When YPdRuO5 (C2/c) is calculated with DFT (r2SCAN), the formation enthalpy is -1.62 eV per atom.
When CsFeSbF6 (P1) is calculated with r²SCAN+U, the m_e* is 4.40 m₀.
We ran M06-SX on CsAgPo (P4/nmm) and found that its theoretical direct band gap is 0.910 eV.
When Hf5Ge3N (P63/mcm) is calculated with DFT (r2SCAN), the bare intraband plasma frequency ħω_p is 2.81 eV, the lowest bare plasma energy over all polarisations is 2.28 eV, the lowest plasmon frequency is 18.77 eV, the percentage of solar radiation absorbed by an opaque slab is 50 %, the light transmittance τ_v of a 10 nm layer is 25 % and the bandwidth of hyperbolic dispersion is 0.00 eV.
When Sc5RhGa4 (P4/mmm) is calculated with DFT (r2SCAN), the real part of the dielectric constant at a wavelength of 633 nm is -1.9 and the imaginary part of the dielectric function at 633 nm is 24.
We ran r²SCAN+rVV10 on ordered Ba0.5Ca0.5Te2 (P4/nbm) (at T = 300 K) and found that its intragrain lattice thermal conductivity along a for a grain size of 100 nm is 1.2 W/mK, its phonon thermal conductivity in the b direction inside one 100 nm grain is 1.2 W/mK and its lattice thermal conductivity κ_L of an individual 100 nm crystallite along the c axis is 0.85 W/mK.
We ran DFT-PBEsol on Cu2ZnO4 (I41/amd) (remark: without LO-TO splitting) and found that its highest optical phonon frequency at Γ is 678 cm-1.
When Mg30ZnFeO32 (P4/mmm) is calculated with hybrid DFT (HSE06), the theoretical band-gap energy is 3.73 eV.
We ran r²SCAN+rVV10 on TaP(101) (I41md) deposited on La2O3(110) (Ia-3) (remark: this method failed a lab check: work of separation) and found that its work of separation is 1.74 J m-2.
When Ca2Ta2VO8 (C2/c) is calculated with r²SCAN+U, the formation enthalpy is -3.13 eV per atom.
We ran r²SCAN with HSE06 band edges on interstitial Si in moganite (SiO2) (C2/c) (remark: further charges may be stable) and found that its (4+/2+) transition level above the valence band is 1.41 eV, its (4+/2+) transition level below the conduction band is 6.37 eV, its (2+/0) transition level above the valence band is 4.08 eV, its (2+/0) transition level below the conduction band is 3.70 eV, its (0/-) acceptor level above the valence band is 5.39 eV and its (0/-) acceptor level below the conduction band is 2.38 eV.
When RuIr3Cu2B3 (Amm2) is calculated with DFT (r2SCAN), the V_zz at the Ru nucleus is -3.35 ×10²¹ V/m², the EFG asymmetry parameter η at the Ru site is 0.65, the magnitude of the Ru quadrupole coupling constant is 37.3 MHz and the position of the highest-frequency peak in the ruthenium NQR spectrum is 10.5 MHz.